{"formula": "D03 Cu3Al", "xc": "r2SCAN", "average volume per atom [Å^3/atom]": 12.1}
{"formula": "Ag2FeInO4", "sg": "P-3m1", "xc": "r²SCAN+U", "bulk modulus [GPa]": 136}
{"formula": "hexagonal Ta5N6(0001)/rhombohedral Sb(0001) interface", "xc": "r²SCAN+rVV10", "work of separation [J/m²]": 1.76, "shortest interfacial contact distance [Å]": 2.87, "contact potential difference (CPD) [eV]": -0.27}
{"formula": "Sc3Mn2Ga9", "sg": "Immm", "xc": "r2SCAN", "average Bader charge of Sc [e]": 1.49, "average Bader charge of Mn [e]": 0.16, "average Bader charge of Ga [e]": -0.53}
{"formula": "AgSO3F", "sg": "P2_1", "case": "C_{O}, Wyckoff site 2a, x = 0.49, y = 0.76, z = 0.25", "xc": "r²SCAN with HSE06 band edges", "donor level (+/0) above Ev [eV]": 0.97, "donor level (+/0) below Ec [eV]": 3.42, "acceptor level (0/-) above Ev [eV]": 2.56, "acceptor level (0/-) below Ec [eV]": 1.83, "double acceptor level (-/2-) above Ev [eV]": 3.61, "double acceptor level (-/2-) below Ec [eV]": 0.79}
{"formula": "HfRhP", "sg": "P-62m", "xc": "MACE-MPA-0 (machine-learned potential)", "lowest optical-branch frequency at the BZ center (negative for an imaginary mode) [cm-1]": 72.29}
{"formula": "Zr2Fe2Al", "sg": "Cmmm", "xc": "r2SCAN", "magnetisation μ0M [T]": 0.44, "spin polarization at the Fermi level [%]": -12}
{"formula": "RhZnGa4", "sg": "I4/mcm", "xc": "r2SCAN", "width of the photon-energy range with hyperbolic dispersion [eV]": 0.00, "average imaginary part of the interband relative permittivity (800–2500 nm)": 49}
{"formula": "CdSnAsP", "sg": "I2_12_12_1", "case": "C_{As}, growth conditions most conducive to defect formation", "xc": "r²SCAN+rVV10 with HSE06 band edges", "formation energy (charge +1, Fermi level at VBM) [eV]": 3.60, "formation energy (charge 0, Fermi level at VBM) [eV]": 3.13, "formation energy (charge -1, Fermi level at VBM) [eV]": 3.16}
{"formula": "Cr3GaCN", "sg": "P-3m1", "xc": "r2SCAN", "magnetic moment [Bohr magnetons per atom]": 0.00}
{"formula": "AsF3", "sg": "Pna21", "xc": "rVV10", "lowest optical-branch frequency at the BZ center (negative for an imaginary mode) [cm-1]": 32.97}
{"formula": "HfNb2N", "sg": "P4/nmm", "xc": "PBEsol", "elastic constant C33 [GPa]": 327.3, "elastic constant C44 [GPa]": 50.79, "isotropic Poisson ratio (VRH)": 0.359, "longitudinal wave velocity of the polycrystalline aggregate [km/s]": 5.291, "vt (polycrystal) [km/s]": 2.484, "ΘD (elastic) [K]": 339.5}
{"formula": "(0001)-oriented Hf2AlN surface", "sg": "R-3m", "case": "Al-terminated, with Hf beneath", "xc": "r2SCAN", "workfunction [eV]": 4.06}
{"formula": "C14H10ClN3O4", "sg": "P-1", "xc": "r²SCAN+rVV10", "VB1–VB2 splitting [eV]": 0.24}
{"formula": "Cr4IrRh3", "sg": "I4/mmm", "xc": "PBEsol", "vt (polycrystal) [km/s]": 3.850, "ΘD (elastic) [K]": 548.8}
{"formula": "Na2Ag3MgTe4", "sg": "P-3m1", "xc": "r2SCAN", "formation energy [eV per atom]": -0.60}